Crystal; Symmetry; Method; Result
orthorhombic ZnGaAl₄; Cmcm, orthorhombic; r2SCAN meta-GGA; "interband ε2 (3 eV) 8.5; interband ε2 (5 eV) 1.7"
tetragonal WNi₂Ru; P4/mmm, tetragonal; r2SCAN meta-GGA; "interband ε2 (3 eV) 29; interband ε2 (5 eV) 8.2"
ScCoGe; P4/nmm; r2SCAN meta-GGA; "interband ε2 (0.5 eV) 27; interband ε2 (0.75 eV) 33; interband ε2 (1 eV) 30; interband ε2 (1.25 eV) 25; interband ε2 (1.5 eV) 22; interband ε2 (2 eV) 15"
MgZrHg2; P4/mmm; r2SCAN meta-GGA; "interband ε2 (0.5 eV) 41; interband ε2 (0.75 eV) 42; interband ε2 (1 eV) 40; interband ε2 (1.25 eV) 16; interband ε2 (1.5 eV) 16; interband ε2 (2 eV) 20"
BaBiAs; P21/m; r2SCAN+rVV10; "interband ε2 (0.5 eV) 33; interband ε2 (0.75 eV) 25; interband ε2 (1 eV) 26; interband ε2 (1.25 eV) 38; interband ε2 (1.5 eV) 17; interband ε2 (2 eV) 6.5"
cubic Cr₆AlGe; Pm3̄, cubic; r2SCAN meta-GGA; "interband ε2 (0.5 eV) 73; interband ε2 (0.75 eV) 36; interband ε2 (1 eV) 22; interband ε2 (1.25 eV) 27; interband ε2 (1.5 eV) 28; interband ε2 (2 eV) 25"
Zr2IrGa; P21/m; r2SCAN meta-GGA; "interband ε2 (0.5 eV) 61; interband ε2 (0.75 eV) 37; interband ε2 (1 eV) 31; interband ε2 (1.25 eV) 29; interband ε2 (1.5 eV) 24; interband ε2 (2 eV) 21"
orthorhombic Sc₃Mg₂Ir; Cmmm, orthorhombic; r2SCAN meta-GGA; "interband ε2 (0.5 eV) 66; interband ε2 (0.75 eV) 39; interband ε2 (1 eV) 28; interband ε2 (1.25 eV) 28; interband ε2 (1.5 eV) 27; interband ε2 (2 eV) 19"
monoclinic CaLa₃Y₂Se₆; C2/m, monoclinic; r2SCAN+rVV10; "interband ε2 (3 eV) 1.2; interband ε2 (5 eV) 6.5"
monoclinic Zr₂Pd₂Al; C2/c, monoclinic; r2SCAN meta-GGA; "interband ε2 (0.5 eV) 82; interband ε2 (0.75 eV) 65; interband ε2 (1 eV) 49; interband ε2 (1.25 eV) 36; interband ε2 (1.5 eV) 28; interband ε2 (2 eV) 16"
cubic ScFe₃C; Pm3̄m, cubic; r2SCAN meta-GGA; "interband ε2 (3 eV) 14; interband ε2 (5 eV) 7.8"
hexagonal Sc₆PtAs₂; P6̄2m, hexagonal; r2SCAN meta-GGA; "interband ε2 (0.5 eV) 37; interband ε2 (0.75 eV) 26; interband ε2 (1 eV) 27; interband ε2 (1.25 eV) 24; interband ε2 (1.5 eV) 27; interband ε2 (2 eV) 12"
orthorhombic Ni₅CuAl₆; Cmmm, orthorhombic; r2SCAN meta-GGA; "interband ε2 (3 eV) 13; interband ε2 (5 eV) 9.3"
La3Ga4Cl; I4/mcm; r2SCAN meta-GGA; "interband ε2 (0.5 eV) 34; interband ε2 (0.75 eV) 24; interband ε2 (1 eV) 21; interband ε2 (1.25 eV) 24; interband ε2 (1.5 eV) 22; interband ε2 (2 eV) 20"
orthorhombic Ca₃Ga₂Ge₂; Immm, orthorhombic; r2SCAN meta-GGA; "interband ε2 (0.5 eV) 5.4; interband ε2 (0.75 eV) 4.7; interband ε2 (1 eV) 10; interband ε2 (1.25 eV) 13; interband ε2 (1.5 eV) 8.6; interband ε2 (2 eV) 13"
Ti4CoPd3; P4/mmm; r2SCAN meta-GGA; "interband ε2 (3 eV) 16; interband ε2 (5 eV) 11"